{"compound": "NiPtAl₂", "space_group": "Fm-3m", "method": "r²SCAN", "unit-cell volume [Å³]": 210.6, "number of formula units Z": 4}
{"compound": "LiNaBi₂Se₄", "space_group": "P2/m", "method": "r²SCAN", "conventional cell volume (8 atoms) [Å³]": 205.5}
{"compound": "cadmium telluride", "method": "GGA-PBE", "conventional cell volume [Å³]": 290.6, "number of formula units Z": 4}
{"compound": "Cd₂SeTe", "space_group": "P-6m2", "method": "optB86b-vdW", "unit cell volume [Å³]": 103.5, "number of formula units Z": 1, "volume per atom [Å³]": 25.86}